First-principles data

Q: What does GGA-PBE give for magnesium chromium fluoride (MgCrF6) (R-3)?
A: The heat of formation is -2.9 eV per atom.

Q: What does r²SCAN give for beryllium zirconium nitride (BeZrN2) (P3m1)?
A: The heat of formation is -1.4 eV per atom.

Task: estimate the r²SCAN result for KTa4O8F5 (C2221).
Answer: heat of formation -3.2 eV per atom

Q: What does r2SCAN+U give for strontium magnesium molybdate (I4/m)?
A: The heat of formation is -2.9 eV per atom.

Task: estimate the r²SCAN result for palladium tin fluoride (PdSnF8) (P-1) (treated as non-magnetic).
Answer: heat of formation -1.9 eV per atom

Q: What does PBEsol+D3 give for InB3P4 (P-4m2) (remark: doubtful: it includes the strain energy of another functional's geometry)?
A: The heat of formation is -0.2 eV per atom.

Task: estimate the r²SCAN result for promethium aluminum silicide (PmAlSi) (I41md).
Answer: heat of formation -0.7 eV per atom

Q: What does r²SCAN give for PdTa2O6 (P42/mnm)?
A: The heat of formation is -2.5 eV per atom.

Task: estimate the PET-MAD-S 1.6 (machine-learned potential) result for AlNbC (R3m).
Answer: heat of formation -0.3 eV per atom

Q: What does r2SCAN+rVV10 give for PbB2O3F2 (C2/m)?
A: The heat of formation is -2.6 eV per atom.

Q: What does r²SCAN give for gold lead phosphide (Au2PbP2) (Cmcm)?
A: The heat of formation is -0.2 eV per atom.

Task: estimate the r2SCAN+U result for manganese technetium oxide (MnTcO3) (P-1).
Answer: heat of formation -1.9 eV per atom

Q: What does r2SCAN+rVV10 give for cesium oxotetrafluorovanadate(V) (P21/c)?
A: The heat of formation is -3.1 eV per atom.

Q: What does r2SCAN+rVV10 give for the Hg-Bi compound HgBi (P4/mmm) (treated as non-magnetic)?
A: The heat of formation is 0.2 eV per atom.

Task: estimate the HSE result for orthorhombic NaClO4 (Cmcm).
Answer: heat of formation -0.6 eV per atom
In the lab, it shows a formation enthalpy of -382.9 kJ/mol.

Q: What does r2SCAN+rVV10 give for mercurous nitrite (P21/c)?
A: The heat of formation is -0.2 eV per atom.

Q: What does r²SCAN give for Cs4Au3F13 (C2)?
A: The heat of formation is -2.0 eV per atom.

Q: What does GGA-PBEsol give for TiTaVC2 (R3m)?
A: The heat of formation is -0.7 eV per atom.

Task: estimate the GGA-PBE result for CaPdPb (P-62m).
Answer: heat of formation -0.6 eV per atom

Q: What does r²SCAN give for lithium iron germanide (Li3Fe6Ge4) (P6/mmm)?
A: The heat of formation is 0.0 eV per atom.

Task: estimate the r²SCAN result for LuTi2O5Br (Cm).
Answer: heat of formation -3.2 eV per atom

Task: estimate the r2SCAN+U result for rubidium manganese fluoride (Rb5Mn6F17) (Cmmm).
Answer: heat of formation -3.0 eV per atom

Q: What does r2SCAN+D4 give for Sc2Br3Cl3 (P31m)?
A: The heat of formation is -2.2 eV per atom.

Task: estimate the GGA-PBEsol result for ZrGeAs (P4/nmm).
Answer: heat of formation -0.8 eV per atom

Task: estimate the r²SCAN result for terbium copper telluride (TbCuTe2) (P3m1).
Answer: heat of formation -1.1 eV per atom

Task: estimate the r²SCAN result for lithium ferrite (F-43m).
Answer: heat of formation -1.7 eV per atom

Task: estimate the AM05 result for the Au-Bi-Sn compound Au2BiSn (P-6m2).
Answer: heat of formation -0.1 eV per atom

Task: estimate the r2SCAN+rVV10 result for CaPb(BO3)2 (R-3).
Answer: heat of formation -2.4 eV per atom

Task: estimate the r²SCAN result for KMgVO4 (Cmcm).
Answer: heat of formation -2.6 eV per atom

Q: What does PW91 give for magnesium calcium oxide (MgCaO2) (R-3m) (remark: doubtful: it includes the strain energy of another functional's geometry)?
A: The heat of formation is -2.8 eV per atom.

Q: What does r²SCAN give for lithium zinc oxide (Li2ZnO2) (Pna21)?
A: The heat of formation is -1.8 eV per atom.

Q: What does r²SCAN give for Ga2Al4O9 (P-3c1)?
A: The heat of formation is -2.9 eV per atom.